Simulation summary

amorphous cobalt-iron-scandium-boron (45 at.% Co, 18 at.% Fe, 15 at.% Sc and 22 at.% B) was studied in r2SCAN (remark: a learned potential made the glass; this method failed its lab check), where its phonon thermal conductivity at room temperature equals 0.80 W/m-K. Within r2SCAN+rVV10, amorphous C38Si32H30 at 2.002 g/cm³ (remark: a learned potential made the glass) is found to have a p of -3.8 GPa.